Simulation summary

Q: What does DFT (r2SCAN) give for HfZr4N6 [Cmcm]?
A: The magnetic moment is 0.00 μB/formula unit.

Task: estimate the DFT (r2SCAN) result for orthorhombic SrGd2B2N4 [Immm, No. 71].
Answer: magnetic moment 0.00 μB/formula unit

Q: What does DFT (r2SCAN) give for rhombohedral LuAlCO [R-3m, No. 166]?
A: The magnetic moment is 0.00 μB/formula unit.

Task: estimate the DFT (r2SCAN) result for orthorhombic Ta3W2Os [Cmmm, No. 65].
Answer: magnetic moment 0.00 μB/formula unit